We ran r2SCAN meta-GGA on La₈MgCo₂ in C2/m and found that its mean Bader charge (La) is 0.41 e, its mean Bader charge (Mg) is 0.51 e and its mean Bader charge (Co) is -1.88 e.

We ran r2SCAN meta-GGA on HfPd₅In₄ in P4/mmm and found that its mean Bader charge (Hf) is 1.77 e, its mean Bader charge (Pd) is -0.79 e and its mean Bader charge (In) is 0.55 e.

We ran r2SCAN meta-GGA on Ag₁₄AuAl in Amm2 and found that its mean Bader charge (Ag) is -0.03 e, its mean Bader charge (Au) is -0.62 e and its mean Bader charge (Al) is 1.07 e.

When Zr₁₀Ir₃Pt₃ in P6̄2m is calculated with r2SCAN meta-GGA, the mean Bader charge (Zr) is 1.40 e, the mean Bader charge (Ir) is -2.39 e and the mean Bader charge (Pt) is -2.28 e.

We ran r2SCAN+U on Cs₂TlVF₆ in R3̄m and found that its mean Bader charge (Cs) is 0.92 e, its mean Bader charge (Tl) is 0.88 e, its mean Bader charge (V) is 2.11 e and its mean Bader charge (F) is -0.81 e.

When caesium magnesium phosphate (CsMgPO₄) in P2₁/c is calculated with r2SCAN meta-GGA, the mean Bader charge (Cs) is 0.89 e, the mean Bader charge (Mg) is 1.77 e, the mean Bader charge (P) is 3.90 e and the mean Bader charge (O) is -1.64 e.

We ran r2SCAN meta-GGA on Pa₃B₂C₄ in Immm and found that its mean Bader charge (Pa) is 2.10 e, its mean Bader charge (B) is 0.93 e and its mean Bader charge (C) is -2.04 e.

When Cu₈AlSi₂ in Immm is calculated with r2SCAN meta-GGA, the mean Bader charge (Cu) is -0.22 e, the mean Bader charge (Al) is 1.62 e and the mean Bader charge (Si) is 0.07 e.

We ran r2SCAN meta-GGA on La₅IrGe₂ in Pnma and found that its mean Bader charge (La) is 1.21 e, its mean Bader charge (Ir) is -2.23 e and its mean Bader charge (Ge) is -1.92 e.

When VNi₂Ru in P4/mmm is calculated with r2SCAN meta-GGA, the mean Bader charge (V) is 1.16 e, the mean Bader charge (Ni) is -0.29 e and the mean Bader charge (Ru) is -0.59 e.

When Li2Ni3F8 in C2/m is calculated with r2SCAN+U, the mean Bader charge (Li) is 0.92 e, the mean Bader charge (Ni) is 1.48 e and the mean Bader charge (F) is -0.78 e.

We ran r2SCAN meta-GGA on Ca2Ni2Ge2N in C2/m and found that its mean Bader charge (Ca) is 1.40 e, its mean Bader charge (Ni) is -0.10 e, its mean Bader charge (Ge) is -0.57 e and its mean Bader charge (N) is -1.47 e.

When Li₃MnSb₄O₁₂ in P1 is calculated with r2SCAN+U, the mean Bader charge (Li) is 0.91 e, the mean Bader charge (Mn) is 1.53 e, the mean Bader charge (Sb) is 2.95 e and the mean Bader charge (O) is -1.34 e.

When Sc4AuPSe2 in P2/m is calculated with r2SCAN meta-GGA, the mean Bader charge (Sc) is 1.65 e, the mean Bader charge (Au) is -1.78 e, the mean Bader charge (P) is -1.91 e and the mean Bader charge (Se) is -1.45 e.

We ran r2SCAN+rVV10 on C₁₁H₁₈O₃S₂ in C2 and found that its mean Bader charge (C) is 0.25 e, its mean Bader charge (H) is 0.04 e, its mean Bader charge (O) is -1.15 e and its mean Bader charge (S) is -0.02 e.

When Ca2NiIr3Si4 in P-4m2 is calculated with r2SCAN meta-GGA, the mean Bader charge (Ca) is 1.42 e, the mean Bader charge (Ni) is -0.27 e, the mean Bader charge (Ir) is -2.17 e and the mean Bader charge (Si) is 0.98 e.

We ran r2SCAN meta-GGA on ZnSn(BO₃)₂ in R3̄ and found that its mean Bader charge (Zn) is 1.45 e, its mean Bader charge (Sn) is 2.65 e, its mean Bader charge (B) is 2.42 e and its mean Bader charge (O) is -1.49 e.

When Cs₂RbTl₃Cl₆ in C2/m is calculated with r2SCAN+rVV10, the mean Bader charge (Cs) is 0.85 e, the mean Bader charge (Rb) is 0.85 e, the mean Bader charge (Tl) is 0.73 e and the mean Bader charge (Cl) is -0.79 e.

When LaCF in C2/m is calculated with r2SCAN meta-GGA, the mean Bader charge (La) is 1.94 e, the mean Bader charge (C) is -1.09 e and the mean Bader charge (F) is -0.85 e.

We ran r2SCAN+U+rVV10 on caesium manganese bromide (CsMnBr₃) in P6₃/mmc and found that its mean Bader charge (Cs) is 0.86 e, its mean Bader charge (Mn) is 1.34 e and its mean Bader charge (Br) is -0.73 e.

When Hf₆RhZn₅ in Immm is calculated with r2SCAN meta-GGA, the mean Bader charge (Hf) is 1.20 e, the mean Bader charge (Rh) is -2.03 e and the mean Bader charge (Zn) is -1.04 e.

When Ag₂AuSn₄ in C2/m is calculated with r2SCAN meta-GGA, the mean Bader charge (Ag) is -0.20 e, the mean Bader charge (Au) is -0.86 e and the mean Bader charge (Sn) is 0.32 e.

We ran r2SCAN+rVV10 on Cs₂TiTe₂S in C2/m and found that its mean Bader charge (Cs) is 0.79 e, its mean Bader charge (Ti) is 1.62 e, its mean Bader charge (Te) is -1.04 e and its mean Bader charge (S) is -1.13 e.

When Ba₄Ag₂Zn in I4/mmm is calculated with r2SCAN meta-GGA, the mean Bader charge (Ba) is 1.00 e, the mean Bader charge (Ag) is -1.35 e and the mean Bader charge (Zn) is -1.31 e.